DFT results

Calculations on monoclinic FeNaO2 in C2/m with PET-OMat-S (machine-learned potential) yield a cell volume (8 atoms) of 87.81 Å³.